{"compound": "IrZn3", "space_group": "Pmmn", "method": "r2SCAN", "unit cell volume [Å³]": 109.4, "number of formula units Z": 2}
{"compound": "Hf4RhZn", "space_group": "P4/mmm", "method": "HSE06", "conventional cell volume (Z = 1) [Å³]": 116.1}
{"compound": "BaSrAl4O8", "space_group": "P-31m", "method": "LDA", "volume of the unit cell [Å³]": 184.0, "number of formula units Z": 1}
{"compound": "CrNiCo4Al2", "space_group": "R-3m", "method": "PBEsol", "volume of the conventional unit cell (hexagonal axes, 24 atoms) [Å³]": 265.4}
{"compound": "Ca5C2Se", "space_group": "Cm", "method": "r2SCAN", "cell volume V (16 atoms) [Å³]": 466.6}
{"compound": "ordered GaP0.5Sb0.5", "space_group": "P4/mmm", "method": "LDA", "cell volume (4 atoms) [Å³]": 78.90}
{"compound": "Ga3InAs2Sb2", "space_group": "Pmm2", "method": "LDA+SOC", "conventional cell volume [Å³]": 209.1, "number of atoms in the cell": 8}
{"compound": "GeMoO4", "space_group": "I41md", "method": "r2SCAN", "conventional cell volume [Å³]": 249.4, "number of atoms in the cell": 24}
{"compound": "LiCaGaAsS", "space_group": "R-3m", "method": "r2SCAN", "unit cell volume (hexagonal axes, Z = 6) [Å³]": 620.1, "volume per atom [Å³]": 20.67}
{"compound": "ScZrCo4", "space_group": "F-43m", "method": "r2SCAN", "conventional cell volume (24 atoms) [Å³]": 329.5}
{"compound": "PtAg4", "space_group": "I4/m", "method": "PET-OMat-S (machine-learned potential)", "unit cell volume [Å³]": 172.1, "number of atoms in the cell": 10}
{"compound": "LiYPtSi", "space_group": "F-43m", "method": "PET-OMat-S+D3(BJ) (machine-learned potential)", "unit cell volume (16 atoms) [Å³]": 258.0, "volume per atom [Å³]": 16.12}
{"compound": "Sn5S3Te2", "space_group": "C2/m", "method": "SevenNet-l3i5 (machine-learned potential)", "unit-cell volume [Å³]": 552.3, "number of formula units Z": 2}
{"compound": "Nb6C5N", "space_group": "C2/m", "method": "PET-OMat-S (machine-learned potential)", "cell volume V [Å³]": 273.8, "number of atoms in the cell": 24, "volume per atom [Å³]": 11.41}
{"compound": "BaSn3O4", "space_group": "P-62c", "method": "r2SCAN", "unit-cell volume (Z = 2) [Å³]": 312.2, "volume per atom [Å³]": 19.51}
{"compound": "Zn6S5Se", "space_group": "P3m1", "method": "PBEsol", "volume of the conventional unit cell [Å³]": 236.7, "number of formula units Z": 1}
{"compound": "In4Se3S", "space_group": "P3m1", "method": "LDA", "unit-cell volume [Å³]": 215.6, "number of formula units Z": 1}
{"compound": "Ge2Ga2Te5", "space_group": "P-3m1", "method": "LDA", "cell volume (Z = 1) [Å³]": 232.5}
{"compound": "indium monotelluride (InTe)", "space_group": "Fm-3m", "method": "PBEsol+D3(BJ)", "unit cell volume [Å³]": 223.1, "number of atoms in the cell": 8}
{"compound": "Ag2Cu3Al8", "space_group": "Cmmm", "method": "r2SCAN", "cell volume [Å³]": 418.3, "number of formula units Z": 2}
{"compound": "BaMn(PO4)2", "space_group": "C2/m", "method": "r2SCAN+U", "unit cell volume (24 atoms) [Å³]": 313.7, "volume per atom [Å³]": 13.07}
{"compound": "TiMoGe4", "space_group": "P2/c", "method": "BLYP", "cell volume V [Å³]": 207.0, "number of formula units Z": 2}
{"compound": "GeCN2", "space_group": "P63/mmc", "method": "PBEsol", "cell volume V (8 atoms) [Å³]": 105.8}
{"compound": "Y2Cr2O3S3", "space_group": "P-4m2", "method": "MACE-MPA-0 (machine-learned potential)", "cell volume V [Å³]": 170.1, "number of formula units Z": 1}